When the Sr-Au-Pb compound Sr2Au3Pb (No. 166) is calculated with optB88-vdW (remark: without LO-TO splitting), the top optical phonon is 138 cm⁻¹.

We ran PET-OMAD-S (machine-learned potential) on the Nb-Mo-Al compound Nb2MoAl (No. 131) (remark: without LO-TO splitting) and found that its top optical phonon is 314 cm⁻¹.

When barium calcium tin antimonide (BaCaSnSb2) (No. 36) is calculated with PBEsol (remark: without LO-TO splitting), the top optical phonon is 207 cm⁻¹.

We ran PBEsol on potassium sodium lithium selenide (KNaLi2Se2) (No. 99) (remark: without LO-TO splitting) and found that its top optical phonon is 386 cm⁻¹.

We ran PBEsol on the V-Pt compound V5Pt (No. 65) (on the lattice of Ta5Pt) (remark: without LO-TO splitting) and found that its top optical phonon is 183 cm⁻¹.

When Sc2LaNO2 (No. 164) is calculated with PBEsol (remark: without LO-TO splitting), the top optical phonon is 548 cm⁻¹.

When Cd3MgS2Se2 (No. 160) (+2% biaxial strain in the (0001) plane) is calculated with PBEsol (remark: without LO-TO splitting), the top optical phonon is 285 cm⁻¹.

When the Ru-Co-Ag compound Ru2Co2Ag (No. 107) is calculated with PET-OMat-S (machine-learned potential) (remark: without LO-TO splitting), the top optical phonon is 248 cm⁻¹.

We ran r2SCAN+rVV10 on mercury zinc telluride (HgZnTe2) (No. 160) (remark: without LO-TO splitting) and found that its top optical phonon is 175 cm⁻¹.

We ran r2SCAN+rVV10 on indium lead chromium fluoride (InPbCrF6) (No. 143) (remark: without LO-TO splitting) and found that its top optical phonon is 521 cm⁻¹.

When magnesium nickel phosphide (MgNiP) (No. 187) is calculated with GAM (remark: without LO-TO splitting), the top optical phonon is 393 cm⁻¹.

When the Hf-Nb-Ag compound HfNbAg (No. 107) is calculated with MACE-MPA-0 (machine-learned potential) (remark: without LO-TO splitting), the top optical phonon is 173 cm⁻¹.

We ran LDA on Ti3PbB (Pm-3m) (on the lattice of Ti3GaB) (remark: without LO-TO splitting) and found that its top optical phonon is 741 cm⁻¹.

We ran PBEsol on Mo3Nb7 (C2/m) (remark: without LO-TO splitting) and found that its top optical phonon is 245 cm⁻¹.

When ruthenium oxide (RuO4) (No. 121) (at 1.5 GPa) is calculated with vdW-DF3-opt2 (remark: without LO-TO splitting), the top optical phonon is 936 cm⁻¹.

We ran PBEsol on Ag6TeSe6 (No. 166) (remark: without LO-TO splitting) and found that its top optical phonon is 208 cm⁻¹.

We ran PBEsol on the La-Co-Ga compound LaCo2Ga2 (No. 129) (remark: without LO-TO splitting) and found that its top optical phonon is 269 cm⁻¹.

We ran rVV10 on calcium strontium bromide (CaSr2Br6) (No. 166) (remark: without LO-TO splitting) and found that its top optical phonon is 207 cm⁻¹.

When NaRbTeBr4Cl2 (No. 5) is calculated with PBEsol (remark: without LO-TO splitting), the top optical phonon is 247 cm⁻¹.

We ran MEAM (force field) on δ-Ni2Al3 (+0.75% shear strain between [0001] and [11-20]) (remark: without LO-TO splitting) and found that its top optical phonon is 419 cm⁻¹.

When alpha-Pd3Nb is calculated with PBEsol (remark: without LO-TO splitting), the top optical phonon is 211 cm⁻¹.

We ran r2SCAN on MgCdSTe (No. 25) (-2.25% biaxial strain in the (100) plane, other dimensions held) (remark: without LO-TO splitting) and found that its top optical phonon is 352 cm⁻¹.

When calcium lead hafnium oxide (CaPbHf2O6) (No. 44) is calculated with PBEsol (remark: without LO-TO splitting), the top optical phonon is 789 cm⁻¹.

When the Ti-Cu compound Ti2Cu3 (No. 129) is calculated with r2SCAN (remark: has imaginary modes; without LO-TO splitting), the top optical phonon is 322 cm⁻¹.